DFT results

| Formula | Symmetry | Theory | Result |
|---|---|---|---|
| Cu7GaAl4 | P-1 | r2SCAN | E above hull 38 meV per atom; energy of cohesion 3.88 eV atom⁻¹; electronic DOS g(EF) 0.19 per eV per atom; unenhanced Sommerfeld coefficient γ 5.4 mJ/(mol K²); ρ 6.78 g cm⁻³ |
| RbAg2IrCl8 | P-1, triclinic | r²SCAN+rVV10 | E above hull 45 meV per atom; energy of cohesion 3.04 eV atom⁻¹; electronic DOS g(EF) 0.44 per eV per atom; unenhanced Sommerfeld coefficient γ 12.4 mJ/(mol K²); ρ 4.34 g cm⁻³; E_form (SOC) -0.943 eV atom⁻¹ |
| Ba4ZnBi8 | Pmm2, orthorhombic | r²SCAN+rVV10 | E above hull 46 meV per atom; energy of cohesion 3.09 eV atom⁻¹; electronic DOS g(EF) 0.32 per eV per atom; unenhanced Sommerfeld coefficient γ 9.9 mJ/(mol K²); ρ 8.36 g cm⁻³; E_form (SOC) -0.720 eV atom⁻¹ |
| V2P5O16 | P2/c | r²SCAN+U | E above hull 3 meV per atom; electronic DOS g(EF) 0.16 per eV per atom; unenhanced Sommerfeld coefficient γ 8.5 mJ/(mol K²); ρ 2.67 g cm⁻³ |
| AgRhIO6 | P-31c, trigonal | r2SCAN | E above hull 49 meV per atom; energy of cohesion 3.41 eV atom⁻¹; electronic DOS g(EF) 0.31 per eV per atom; unenhanced Sommerfeld coefficient γ 6.66 mJ/(mol K²); ρ 6.33 g cm⁻³; E_form (SOC) -0.443 eV atom⁻¹ |
| Au4Zn2In | R-3m, rhombohedral | r2SCAN | E above hull 77 meV per atom; energy of cohesion 2.86 eV atom⁻¹; electronic DOS g(EF) 0.26 per eV per atom; unenhanced Sommerfeld coefficient γ 4.27 mJ/(mol K²); ρ 13.44 g cm⁻³; E_form (SOC) -0.146 eV atom⁻¹ |
| Fr2KCdF6 | Fm-3m, cubic | r2SCAN | E above hull 0.0 meV per atom; electronic DOS g(EF) 0.78 per eV per atom; unenhanced Sommerfeld coefficient γ 18.4 mJ/(mol K²); ρ 5.74 g cm⁻³; E_form (SOC) -2.537 eV atom⁻¹ |
| Sc2PBrCl | P3m1, trigonal | r²SCAN+rVV10 | E above hull 2 meV per atom; energy of cohesion 4.97 eV atom⁻¹; electronic DOS g(EF) 0.28 per eV per atom; unenhanced Sommerfeld coefficient γ 3.30 mJ/(mol K²); ρ 3.53 g cm⁻³ |
| Sr2NiIr3Si4 | P-4m2 | r2SCAN | E above hull 99 meV per atom; energy of cohesion 5.59 eV atom⁻¹; electronic DOS g(EF) 0.56 per eV per atom; unenhanced Sommerfeld coefficient γ 13.1 mJ/(mol K²); ρ 8.81 g cm⁻³; E_form (SOC) -0.759 eV atom⁻¹ |
| Hf3IrCu2 | P-3m1 | r2SCAN | E above hull 29 meV per atom; energy of cohesion 6.14 eV atom⁻¹; electronic DOS g(EF) 0.72 per eV per atom; unenhanced Sommerfeld coefficient γ 10.14 mJ/(mol K²); ρ 13.94 g cm⁻³; E_form (SOC) -0.484 eV atom⁻¹ |
| Y8Pd2Pt | C2/m | r2SCAN | E above hull 63 meV per atom; energy of cohesion 4.82 eV atom⁻¹; electronic DOS g(EF) 0.90 per eV per atom; unenhanced Sommerfeld coefficient γ 23.2 mJ/(mol K²); ρ 6.37 g cm⁻³; E_form (SOC) -0.556 eV atom⁻¹ |
| Ca3GdTi4O12 | Pm, monoclinic | r²SCAN+U | E above hull 0.0 meV per atom; electronic DOS g(EF) 0.16 per eV per atom; unenhanced Sommerfeld coefficient γ 7.4 mJ/(mol K²); ρ 4.85 g cm⁻³ |
| Ba2CuZn6Ga | R-3m, rhombohedral | r2SCAN | E above hull 48 meV per atom; energy of cohesion 2.20 eV atom⁻¹; electronic DOS g(EF) 0.46 per eV per atom; unenhanced Sommerfeld coefficient γ 10.8 mJ/(mol K²); ρ 6.17 g cm⁻³ |
| TmFe2O4 | R-3m, rhombohedral | r2SCAN | E above hull 46 meV per atom; electronic DOS g(EF) 0.15 per eV per atom; unenhanced Sommerfeld coefficient γ 2.38 mJ/(mol K²); ρ 6.79 g cm⁻³; net magnetic moment excluding 4f moments 0.00 μB per formula unit |
| CsCl-type NpAs | Pm-3m | r2SCAN | E above hull 357 meV per atom; energy of cohesion 4.64 eV atom⁻¹; electronic DOS g(EF) 0.89 per eV per atom; unenhanced Sommerfeld coefficient γ 4.22 mJ/(mol K²); ρ 11.27 g cm⁻³; E_form (SOC) -0.977 eV atom⁻¹ |
| Sc6GaBi2 | P-62m, hexagonal | r2SCAN | E above hull 0.0 meV per atom; energy of cohesion 4.14 eV atom⁻¹; electronic DOS g(EF) 0.66 per eV per atom; unenhanced Sommerfeld coefficient γ 14.04 mJ/(mol K²); ρ 5.88 g cm⁻³; E_form (SOC) -0.608 eV atom⁻¹ |